Computed values

At the r²SCAN level, yttrium niobate (YNbO₄) (No. 36) (constrained to the LaNbO₄ lattice) shows a mean distance to the nearest neighbour of 2.008 Å and a mean distance from the Y site to its 9 nearest neighbours of 2.594 Å.
At the r²SCAN level, the (-111) face of Ag₁₆Y₁₅LuSe₃₂ (No. 1) shows a surface energy of 0.56 J/m2.
According to r2SCAN+U, MnMgP₄O₁₂ (No. 15) (T = 300 K) has a cubic forces at classical thermal displacements percent of harmonic of 13.
At the HSE level, C₆H₈N₂O₄S (No. 11) shows a theoretical least direct gap of 4.66 eV and a theoretical band gap with spin-orbit coupling of 4.61 eV.